Computed values

r²SCAN+rVV10 and r²SCAN gives Mg2TeS [R3m] a Fröhlich α (electrons) of 0.748, a binding energy of the electron polaron of 32 meV, a polaron effective mass m*_p (electron) of 0.30 m_e, a hole Fröhlich parameter α_h of 1.46, a hole-polaron binding energy E_b of 64 meV and a m* (hole polaron) of 1.4 m_e. r²SCAN+rVV10 and r²SCAN gives TaS4 [C2/c] a Fröhlich α (electrons) of 0.153, a binding energy of the electron polaron of 4.5 meV, a polaron effective mass m*_p (electron) of 0.61 m_e and a mean polar LO phonon energy of 29 meV. r²SCAN+rVV10 and r²SCAN gives BaPTe3 [P21/c] a Fröhlich α (electrons) of 0.876, a binding energy of the electron polaron of 11 meV, a polaron effective mass m*_p (electron) of 0.67 m_e and a mean polar LO phonon energy of 12 meV. r²SCAN+rVV10 and r²SCAN gives NaBaSbS3 [P21/c] a Fröhlich α (electrons) of 1.96, a binding energy of the electron polaron of 55 meV, a hole Fröhlich parameter α_h of 2.40, a hole-polaron binding energy E_b of 68 meV, a m* (hole polaron) of 1.8 m_e and a mean polar LO phonon energy of 27 meV. r2SCAN meta-GGA predicts that In2GaAlS6 [C2/c] has a Fröhlich α (electrons) of 1.13, a binding energy of the electron polaron of 39 meV, a polaron effective mass m*_p (electron) of 0.50 m_e, a hole Fröhlich parameter α_h of 3.03, a hole-polaron binding energy E_b of 108 meV and a m* (hole polaron) of 5.4 m_e. r2SCAN meta-GGA gives TaSeO5 [P1] a Fröhlich α (electrons) of 3.78, a binding energy of the electron polaron of 253 meV, a polaron effective mass m*_p (electron) of 3.4 m_e and a mean polar LO phonon energy of 63 meV.